Simulation summary

rev-vdW-DF2 gives TcPt3O6 (Cmmm) (-3% biaxial strain in the (010) plane) a mean atomic volume of 11 Å³/atom.